DFT results

Crystal & Space group & Case & Method & Remark & Result \\
\hline
GeC & R-3m & -0.5% biaxial strain in the (0001) plane & GFN1-xTB (tight binding) & - & volume per atom 13 Å3/atom \\
monoclinic Bi1 I2 P1 Sr4 & P2/m, #10 & - & r2SCAN+rVV10 & - & volume per atom 37 Å3/atom \\
hexagonal Al1 Ga1 Th1 & P$\bar{6}$m2, #187 & - & r2SCAN & - & electric field gradient (EFG) V$_{zz}$ at thorium nuclei 6.14 ×10²¹ V/m²; asymmetry parameter of the electric field gradient at Th 0.00; Th quadrupolar coupling constant C$_Q$ (absolute value) 462 MHz; highest-frequency Th NQR line 139 MHz; electric field gradient (EFG) V$_{zz}$ at gallium nuclei -0.51 ×10²¹ V/m²; asymmetry parameter of the electric field gradient at Ga 0.00 \\
triclinic As1 F10 K2 Sb1 & P1, #1 & - & r2SCAN+rVV10 & - & shear modulus G 9 GPa; tensile modulus 24 GPa \\
monoclinic La1 O6 Ta1 Ti1 & C2, #5 & - & r2SCAN & - & elastic stiffness constant C$_{46}$ -8.0 GPa \\
orthorhombic lithium dihydrogen phosphate (LiH$_2$PO$_4$) & Pna2$_1$, #33 & at 300 K & r2SCAN & - & isochoric heat capacity per unit volume 2.14 MJ/(m³ K) \\
Sc4Co3Zn & P4/mmm & - & r2SCAN & - & distance between the nearest scandium and cobalt atoms 2.69 angstrom; distance between the nearest scandium and zinc atoms 2.90 angstrom \\
hafnium silicate (110)/magnesium orthosilicate (100) interface & - & - & r2SCAN+rVV10 with HSE06 band edges & - & valence-band edge of the film above that of the substrate -2.87 eV; conduction-band edge of the film above that of the substrate -2.37 eV \\
KSb2Se4 & P-1 & - & a photodiode's simulation (drift-diffusion, with HSE06's gap and carriers and r2SCAN+rVV10's spectrum) & - & bandwidth-efficiency product 0.00 GHz; QE (λ = 940 nm) 0.00 % \\
amorphous Sr$_{0.7}$Zr$_{0.3}$O$_{1.3}$–ML tungsten disulfide interface & - & - & r2SCAN with hybrid band edges & a learned potential made the glass; this method failed its lab check & conduction-band offset ΔE$_c$ (barrier for electrons) 3.346 eV; valence-band offset ΔE$_v$ (barrier for holes) -0.35 eV \\
cubic Ir1 Ti7 & Pm$\bar{3}$, #200 & - & LDA & - & enthalpy of formation -0.2 eV/atom \\
tetragonal Fe3 O8 Sr2 Y1 & P4/mmm, #123 & - & r2SCAN+U & - & maximum phonon frequency 774 cm-1; average phonon frequency ⟨ω⟩ 312 cm-1; Θ$_D$ from the first moment of the phonon DOS 598 K; largest phonon DOS gap 0 cm-1; ZPE 57.9 meV per atom; specific heat c$_v$ at 298 K 0.506 J/(g K) \\
monoclinic Br2 Cl2 O1 Rb1 Ta1 & C2, #5 & - & r2SCAN+rVV10 & - & ΔE$_{hull}$ 23 meV per atom; energy of cohesion 4.48 eV/atom; density ρ 4.55 g/cm^3; spin-orbit-corrected formation energy per atom -1.967 eV/atom \\
potassium(110) on top of zirconia(111) (baddeleyite type) & - & - & r2SCAN+rVV10 & this method failed a lab check: a work of adhesion's change between two substrates & W$_{sep}$ 0.39 J m⁻²; work of adhesion W$_{ad}$ (at most 2γ_metal) 0.26 J m⁻²; wetting angle 0 degrees \\
Be2SnGeP4 & I-4 & Sn vacancy, in the growth that favours it most & r2SCAN with HSE06 band edges & - & formation energy (E$_F$ = E$_g$/2) 2.29 eV \\
monoclinic Cu3 Ga2 Sr2 & C2/m, #12 & - & r2SCAN & - & mean Bader atomic volume of strontium 20.9 Å³; mean Bader atomic volume of copper 20.2 Å³; mean Bader atomic volume of gallium 22.3 Å³ \\
wurtzite BeO & P63mc & O vacancy & HSE06 & further charges may be stable & spectral width of the emission at room temperature (e⁻ capture, initial q = +1) 1.01 eV \\
orthorhombic CH$_3$Cl$_3$Sn & Pnma, #62 & - & r2SCAN+rVV10 & - & hydrogen 1s band centre (filled states only, valence band top at zero) -5.61 eV; Cl 3p electron count per atom (filled states) 5.4; chlorine 3p band centre (filled states only, valence band top at zero) -1.23 eV \\
orthorhombic Hf1 La1 O5 Sb1 & Pca2$_1$, #29 & - & r2SCAN+rVV10 & - & calculated direct gap E$_g$^dir 1.06 eV \\
tetragonal Bi1 Ca2 Sb1 Zr2 & P4mm, #99 & - & r2SCAN+rVV10 & - & Sb 5s electron count per atom (filled states) 1.6; band center ε_5s − E$_F$ of occupied Sb states -9.75 eV; Sb 5p electron count per atom (filled states) 4.4; band center ε_5p − E$_F$ of occupied Sb states -2.97 eV \\
La3Hg2 & I4/mmm & - & r2SCAN & - & enthalpy of formation -0.5 eV/atom \\
CsKCaCl4 & I4mm & - & r2SCAN+rVV10 shifted to the HSE06 gap & - & long-wavelength index of refraction 1.60; electronic contribution to the dielectric constant 2.55; refractive index n (λ = 589 nm) 1.62; long-wavelength birefringence 0.008; birefringence Δn at 589 nm 0.008; Abbe number V$_d$ 46 \\
CaTi(SO4)3 & R3c & - & r2SCAN & - & phonon free energy at 50 K 94 meV per atom; phonon free energy at 100 K 93 meV per atom; phonon free energy at 200 K 84 meV per atom; phonon free energy at 298 K 69 meV per atom; phonon free energy at 600 K -7 meV per atom; phonon free energy at 1000 K -160 meV per atom \\
tetragonal Pt1 V1 Zr2 & P4/mmm, #123 & - & r2SCAN & - & distance between the nearest zirconium and platinum atoms 2.89 angstrom; distance between the nearest zirconium and vanadium atoms 2.89 angstrom \\